Simulation summary

## Nb2Se2S in P21/m
r2SCAN results
resistivity times mean free path along worst axis: 113 ×10⁻¹⁶ Ω m²

## orthorhombic YIr₂Si₄ in Pnma
r2SCAN results
states at the Fermi level per eV per atom of its element (Y 4d): 0.22
states at the Fermi level per eV per atom of its element (Ir 5d): 0.14
states at the Fermi level per eV per atom of its element (Si 3p): 0.14

## (101̄0)-oriented trigonal PdAuIn₂ surface in P3̄m1, slab thickness = 14.5 Å
HSE06 results
remark: doubtful: it includes the strain energy of another functional's geometry
surface energy: 0.71 J/m²

## SrCaPdAu in F-43m
r2SCAN results
reflectance (450 nm): 53 %
reflectance (550 nm): 61 %
reflectance (633 nm): 62 %
reflectance (650 nm): 61 %